orthorhombic WSi2 in C222, no. 21 by Boltzmann transport at a constant relaxation time (r²SCAN's bands fitted to HSE06's, with spin-orbit coupling) => (S²σ)_max for electron doping (CRTA, τ = 10 fs, T = 600 K) 16.6 μW/(cm K²), (S²σ)_max for electron doping along the highest-PF axis (CRTA, τ = 10 fs, T = 600 K) 30.6 μW/(cm K²), peak thermoelectric power factor (PF) for holes at 600 K with a constant relaxation time of 10 fs 10.3 μW/(cm K²), (S²σ)_max for hole doping along the highest-PF axis (CRTA, τ = 10 fs, T = 600 K) 29.4 μW/(cm K²), undoped Seebeck coefficient at 600 K -64 uV/K, electron m*_cond at n = 10²⁰ cm⁻³ and 600 K 0.29 m_e